| formula | space group | system | method | remark | result | observed |
|---|---|---|---|---|---|---|
| Mo6Ta2Ti | P-31m | - | r2SCAN | - | real part of the dielectric constant at a wavelength of 633 nm -3.7; ε2 at 633 nm 26 | - |
| Pm-3m SrMg(100) on I4/mmm Ba3In2O6(001) | - | - | r2SCAN+rVV10 with HSE06 band edges | this method failed a lab check: a barrier's change between two metals on one substrate | Schottky barrier Φn -0.382 eV; Schottky barrier Φp 2.50 eV | - |
| MoNiSb2 | P63/mmc | - | MACE-MPA-0 (machine-learned potential) | - | lowest zone-centre optic mode frequency (negative when imaginary) 82.35 cm⁻¹ | - |
| AlC2SZr4 | P-6m2 | - | r2SCAN | - | g(EF) 0.23 per eV per atom | - |
| U4Zr5C9 | I4/mmm | - | r2SCAN | the magnetic order is undecided | magnetic moment per atom 0.11 Bohr magnetons per atom | - |
| Ca2RhIr3As4 | P-4m2 | - | r2SCAN | - | computed energy gap 0.00 eV | - |
| CeCuKTe4 | P4/nmm | - | r2SCAN+rVV10 | - | occupied Cu 3d band center relative to the Fermi level -2.21 eV; per-atom electron population of the occupied Te(5s) states 1.8; occupied Te 5s band center relative to the Fermi level -11.24 eV; per-atom electron population of the occupied Te(5p) states 4.5; occupied Te 5p band center relative to the Fermi level -2.87 eV | - |
| Cs3GdO8P2 | P21 | - | r2SCAN | - | depth of the other spin channel's band edge below the valence band maximum 0.03 eV; onset of opposite-spin states above the bottom of the conduction band 0.46 eV | - |
| Y4Be4Al3Si | P-6m2 | (0001) surface | r2SCAN | - | surface energy per unit area 1.49 J/m^2 | - |
| Zr2Rh3Pd3 | Pmmm | - | r2SCAN | - | g(EF) 0.77 per eV per atom | - |
| MnCrAsO6 | P42nm | - | r2SCAN+U | - | per-atom electron population of the occupied As(4p) states 1.1; band center ε_4p − E_VBM of occupied As states -6.86 eV; per-atom electron population of the occupied O(2p) states 5.0; band center ε_2p − E_VBM of occupied O states -3.99 eV | - |
| Ag3AtSe | P21 | - | r2SCAN+rVV10 | - | mean Ag Bader volume 20.6 Å3; mean Se Bader volume 25.1 Å3; mean At Bader volume 39.0 Å3 | - |
| CdK4P2 | R-3m | - | r2SCAN+rVV10 | - | 298 K rms displacement ⟨u_c²⟩^(1/2) of potassium atoms 0.202 Å; r.m.s. amplitude of thermal vibration of K transverse to the c-axis at T = 298 K 0.161 Å; 298 K rms displacement ⟨u_c²⟩^(1/2) of cadmium atoms 0.129 Å; r.m.s. amplitude of thermal vibration of Cd transverse to the c-axis at T = 298 K 0.152 Å; 298 K rms displacement ⟨u_c²⟩^(1/2) of phosphorus atoms 0.131 Å; r.m.s. amplitude of thermal vibration of P transverse to the c-axis at T = 298 K 0.152 Å | - |
| NpSb2O6 | C2/m | - | r2SCAN+rVV10 shifted to the HSE06 gap | - | computed absorption onset energy minus bandgap 0.51 eV; photon energy at which the direct absorption coefficient reaches 10 μm⁻¹ 2.87 eV; absorption coefficient at 589 nm from direct transitions 0.014 per μm; limiting efficiency of a 0.5-micrometre-thick solar cell based on the direct absorption spectrum 11.4 % | - |
| Hf2Ni21B6 | Fm-3m | - | r2SCAN | - | nearest-neighbour Ni–B distance 2.06 Å; shortest Ni–Ni distance 2.38 Å; nearest-neighbour Hf–Ni distance 2.46 Å | - |
| Ge3Sc8SeTe4 | R-3m | - | r2SCAN | - | per-atom electron population of the occupied Sc(3d) states 1.8; occupied Sc 3d band center relative to the Fermi level -2.65 eV; per-atom electron population of the occupied Ge(4s) states 1.5; occupied Ge 4s band center relative to the Fermi level -8.64 eV; per-atom electron population of the occupied Ge(4p) states 3.5; occupied Ge 4p band center relative to the Fermi level -2.15 eV | - |
| Pb2SSeSn2Te2 | P2/m | - | HSE12 | doubtful: it includes the strain energy of another functional's geometry | energy relative to the composition-weighted average of PbSnSeTe and PbSnSTe in their P2/m forms 5.853 meV/atom | - |
| CrVO4-type AlO4P | - | - | r2SCAN | - | rigidity modulus 81 GPa; Young's modulus 186 GPa | AlO4P (α-quartz type, P3121): shear modulus = 33.02 GPa (298 K, Hill average from single-crystal constants, ultrasonic pulse) |
| orthorhombic BaZnOS(010)/orthorhombic InSbS3(001) stack | - | - | r2SCAN+rVV10 | - | work of separation W_sep 0.33 J/m^2; minimum distance across the interface d_min 2.85 Å; interface dipole -0.21 eV | - |
| AuCa4Pt3 | Pmm2 | - | r2SCAN | - | reflectivity (450 nm) 48 %; reflectivity (550 nm) 47 %; reflectivity (633 nm) 48 %; reflectivity (650 nm) 47 % | - |
| Au2Ca2F2SeTe | P4mm | in the Ca2Ag2SeTeF2 lattice | HISS | - | computed energy gap 1.31 eV | - |
| NiTiW2 | P21/m | - | r2SCAN | - | D_calc 13.51 g/cc; energy relative to competing phases 17 meV/atom; energy of cohesion 6.52 eV/atom; density of states at the Fermi level 0.47 per eV per atom | - |
| Mg2GeSiN4 | Pc | - | r2SCAN | - | vertical energy gap from the conduction band edge to the next band up 2.01 eV; minimum splitting between the top two valence bands near the VBM 0.04 eV; hole effective mass in the lightest direction 1.08 m_e; highest hole effective mass in any crystal direction 3.82 m_e; absolute VBM offset between spin channels 0.00 eV; splitting between the top two valence bands at the VBM 0.10 eV | - |
| Al2MnTe4 | I-4 | - | r2SCAN + spin-orbit coupling | - | magnetic anisotropy constant K 0.058 MJ/m³; E_MAE 0.080 meV per magnetic atom | - |